Computed values

Crystal  Symmetry  Method  Remark  Result
Ag2As3  C2/m  r²SCAN with spin–orbit coupling  The undoped crystal's own electrons and holes change the coefficient by 10 μV/K or more up to 10¹⁹ per cm³ at 600 K and up to 10²⁰ at 900 K, and the second set's often at heavier doping and lower temperature too. Those values, of which some even have their sign reversed, hang on the gap, and on giving electrons and holes the same relaxation time. r2SCAN usually makes a gap too narrow. HSE06 gives these bands a gap of 0.75 eV  intrinsic conductivity per unit relaxation time (σ/τ) at T = 300 K 0.0016 ×10¹⁸ per Ω m s; intrinsic conductivity per unit relaxation time (σ/τ) at T = 600 K 0.25 ×10¹⁸ per Ω m s; intrinsic conductivity per unit relaxation time (σ/τ) at T = 900 K 1.7 ×10¹⁸ per Ω m s
1T-PtS2  P-3m1  HSE06 with spin–orbit coupling  -  intrinsic conductivity per unit relaxation time (σ/τ) at T = 600 K 5.6e-05 ×10¹⁸ per Ω m s; intrinsic conductivity per unit relaxation time (σ/τ) at T = 900 K 0.0077 ×10¹⁸ per Ω m s
BiAuOS  C2/m  r²SCAN with spin–orbit coupling  The undoped crystal's own electrons and holes change the coefficient by 10 μV/K or more up to 10²⁰ per cm³ at 300 K, up to 10²⁰ at 600 K and up to 10²⁰ at 900 K, and the second set's often at heavier doping and lower temperature too. Those values hang on the overlap, and on giving electrons and holes the same relaxation time. r2SCAN can close a real gap. HSE06 gives these bands a gap of 0.03 eV  relaxation-time-normalized electrical conductivity of the undoped crystal along its most conductive axis at 300 K 22 ×10¹⁸ per Ω m s; relaxation-time-normalized electrical conductivity of the undoped crystal along its most conductive axis at 600 K 25 ×10¹⁸ per Ω m s; relaxation-time-normalized electrical conductivity of the undoped crystal along its most conductive axis at 900 K 28 ×10¹⁸ per Ω m s; relaxation-time-normalized conductivity at 300 K (undoped, second-highest principal value) 11 ×10¹⁸ per Ω m s; relaxation-time-normalized conductivity at 600 K (undoped, second-highest principal value) 13 ×10¹⁸ per Ω m s; relaxation-time-normalized conductivity at 900 K (undoped, second-highest principal value) 16 ×10¹⁸ per Ω m s
BaAg2GeSe2S2  C2  HSE06 with spin–orbit coupling  -  intrinsic conductivity per unit relaxation time (σ/τ) at T = 600 K 1e-05 ×10¹⁸ per Ω m s; intrinsic conductivity per unit relaxation time (σ/τ) at T = 900 K 0.0013 ×10¹⁸ per Ω m s